Simulation summary

## F-type samarium pyrosilicate
r2SCAN shifted to the HSE06 gap results
remark: 4f levels left out
energy at which direct absorption first reaches 1 per micrometre: 7.23 eV
calculated energy difference ΔE (absorption onset minus band gap): 0.34 eV
energy at which direct absorption first reaches 10 per micrometre: 7.64 eV
α_direct at λ = 589 nm: 0.00 per μm
ideal PCE at 0.5 μm absorber thickness (direct transitions only): 0.0 %

## Rb₂BiCuBr₆ in Fm-3m, no. 225
r2SCAN+rVV10 results
formation energy from the elements: -1.20 eV per atom

## Rb₂GeF₄Br₂ in I4/mmm, no. 139, +2.25% biaxial strain in the (100) plane
DFT-PBEsol results
ε_s: 5.2

## BiCuSF₂ in Cmcm, no. 63
DFT (r2SCAN) results
calculated E_g (direct): 2.08 eV
calculated electronic band gap E_g with SOC included: 1.58 eV

## AgCdInS₃ in Cm, no. 8, substitutional Mn on the In site
DD-RSH-CAM results
(0/-) level relative to the valence band maximum: 0.12 eV
(0/-) level's depth below the conduction band minimum: 1.60 eV

## Zn₂MnBr₈ in C2/m, no. 12
r2SCAN+U+rVV10 results
electron effective mass m_n* (density of states): 4.0 m₀
effective DOS N_c (T = 300 K): 2e+20 cm^-3
energy difference from the first conduction band to the next with the same spin: 0.19 eV
energy of the opposite-spin conduction band minimum above the CBM: 2.57 eV
valence-band hole effective mass: 1.6 m₀
hole DOS effective mass: 1.9 m₀

## Nb₂V₃P₂ in C2/m, no. 12
DFT (r2SCAN) results
shortest V–P distance: 2.36 Å
shortest Nb–P distance: 2.56 Å

## YRh₃Si₂ in P6/mmm, no. 191
DFT (r2SCAN) results
pressure coefficient of the highest-frequency mode: 4.1 cm-1/GPa
Grüneisen parameter of the highest-frequency mode: 1.82
lowest mode Grüneisen constant from 50 cm-1 upwards: 0.0
bulk modulus B: 189 GPa

## ScCrF₅ in P2₁/c, no. 14
r2SCAN+U results
abs(C_Q) for Cr: 4.54 MHz
highest-frequency Cr NQR line: 2.38 MHz

## SrMo2O2(P2O7)2 in P21/c
r2SCAN+U results
root-mean-square displacement of phosphorus atoms along a at 298 K: 0.076 Å
root mean square displacement (RMSD) of P along the crystallographic b axis at 298 K: 0.073 Å
u_rms of P along c at 298 K: 0.071 Å
root-mean-square displacement of oxygen atoms along a at 298 K: 0.107 Å
root mean square displacement (RMSD) of O along the crystallographic b axis at 298 K: 0.106 Å
u_rms of O along c at 298 K: 0.101 Å

## Zr₂Ni₂As₃ in C2/m, no. 12
DFT (r2SCAN) results
unscreened intraband plasma energy: 2.41 eV
lowest of the three principal unscreened plasma energies: 2.17 eV
energy of the lowest plasmon mode: 19.02 eV
solar absorptance of an opaque sample: 47 %
visible light transmittance of a 10 nm film: 27 %
width of the photon-energy range with hyperbolic dispersion: 0.00 eV

## luzonite-type In₀.₂₅Ga₀.₇₅As (1 1 0), outermost layer InGaAs₂, subsurface Ga₂As₂, from the bulk band edges
hybrid DFT (HSE06) results
CBM depth below vacuum: 4.18 eV

## ordered Cd₀.₇₅Hg₀.₂₅S₀.₇₅Se₀.₂₅ in P4/mmm, no. 123
TM results
optical reflectivity at a wavelength of 589 nm: 30.98 %
index of refraction n for 589 nm light: 3.485
index of refraction n for 193 nm light: 1.338
imaginary refractive index (193 nm): 1.786

## ordered Hg₀.₅Zn₀.₅S in Pna2₁, no. 33, at 300 K
DFT (r2SCAN) results
lattice thermal conductivity κ_L of an individual 100 nm crystallite along the a axis: 0.81 W/m-K
b-axis lattice thermal conductivity of a single 100 nm grain: 0.86 W/m-K
κ_L ∥ c (within one 100 nm grain): 0.85 W/m-K

## Sr₂Pd₆GeBi in C2/m, no. 12
DFT (r2SCAN) results
abs(C_Q) for Ge: 58.3 MHz
highest-frequency Ge NQR line: 9.56 MHz
zz component of the Bi electric-field-gradient tensor in its principal axis system: 22.9 ×10²¹ V/m²
Bi-site field-gradient asymmetry parameter: 0.01
abs(C_Q) for Bi: 234 MHz
highest-frequency Bi NQR line: 39.0 MHz

## CsH2I in Pmmn
PBEsol+D3 results
softest optical mode frequency at q = 0 (negative if unstable): -166.1 1/cm

## orthorhombic ScSi(010)/cubic InSb(110) interface
r2SCAN+rVV10 with HSE06 band edges results
remark: this method failed a lab check: a barrier's change between two metals on one substrate
n-SBH: 0.00765 eV
p-SBH: 0.0811 eV

## Mg₅Sn₄Bi in P4/mmm, no. 123, Sn-119 Mossbauer data
DFT (r2SCAN) results
⟨δ⟩ relative to CaSnO₃ or SnO₂: 2.48 mm/s

## Ba₈InGa₂ in C2/m, no. 12
DFT (r2SCAN) results
abs(C_Q) for Ga: 16.5 MHz
highest-frequency Ga NQR line: 8.86 MHz

## cubic yttrium(III) oxide, missing O atom adjacent to substitutional Hf on the Y site
hybrid DFT (HSE06) results
remark: shallow levels aren't counted
highest thermodynamically stable charge state: 3 e
min. stable charge state: -2 e

## (Nb₀.₆₂₅Mo₀.₃₇₅)₂O₅ in C2/c, no. 15, random mixed crystal
DFT (r2SCAN) results
formation energy from the elements: -2.56 eV per atom

## BaAg2SiTeSe3 in Cm
r2SCAN+rVV10 results
volume per atom: 27.1 Å³/atom

## C₉H₉N₃O₅ in P2₁, no. 4
r2SCAN+rVV10 results
energy separation between the two highest valence bands: 0.00 eV

## Co₂CrIn Heusler alloy
DFT (r2SCAN) results
interband ε_2 at 0.5 eV: 39
interband ε_2 at 0.75 eV: 34
interband ε_2 at 1 eV: 30
interband ε_2 at 1.25 eV: 24
interband ε_2 at 1.5 eV: 24
interband ε_2 at 2 eV: 20

## ordered Si₀.₅Ge₀.₅ in P-6m2, no. 187, at 1.5 GPa
M06-SX results
volume per atom: 20.6 Å³/atom

## InGaSiF₆ in P3m1, no. 156
DFT (r2SCAN) results
remark: without LO-TO splitting
highest phonon wavenumber at q = 0 (without LO–TO splitting): 699 1/cm

## Cd5Te4Se in P3m1
r2SCAN+rVV10 results
remark: without LO-TO splitting
highest phonon wavenumber at q = 0 (without LO–TO splitting): 192 1/cm

## hydrated lime-II
DFT (r2SCAN) results
elastic stiffness constant C44: 37.4 GPa
elastic stiffness constant C55: 37.9 GPa
elastic stiffness constant C66: 37.8 GPa
elastic stiffness constant C15: 27.9 GPa
elastic stiffness constant C25: -1.6 GPa
elastic stiffness constant C35: 0.1 GPa

## Fe2(C2O4)(HPO4)2·2H2O in P-1
r2SCAN+U+rVV10 results
B/G ratio: 1.85
longitudinal sound velocity: 5.26 km s⁻¹
transverse sound velocity: 2.95 km s⁻¹
mean sound velocity v_m: 3.28 km s⁻¹
Debye temperature: 451 K
minimum lattice contribution to the thermal conductivity: 1.3 W/m-K

## Nb2MnCo3 in P63/mmc
PBEsol+DMFT at 600 K with a fixed double counting results
DMFT magnetic-ion character of the band-edge states (lesser of the two edge values, 0 if there is no gap or a broad band defines it): 0.00 %

## C36 NbZn2 in P63/mmc
DFT (r2SCAN) results
relative increase in electrical resistivity with temperature at 300 K: 0.37 % per K
specific electrical resistance at 77 K: 4.8 μΩ·cm
ρ_wire (8 nm, 300 K, best of three axes): 78 μΩ·cm
electronic mean free path λ at T = 300 K weighted by contribution to the current: 10 nm
Drude relaxation time at 300 K: 22 fs
electronic thermal conductivity κ_e at 300 K estimated using the Wiedemann-Franz law: 20 W/m-K

## ordered AuGa₁.₅Al₀.₅ in P-4m2, no. 115
DFT (r2SCAN) results
interband ε_2 at 0.5 eV: 52
interband ε_2 at 0.75 eV: 33
interband ε_2 at 1 eV: 25
interband ε_2 at 1.25 eV: 19
interband ε_2 at 1.5 eV: 12
interband ε_2 at 2 eV: 12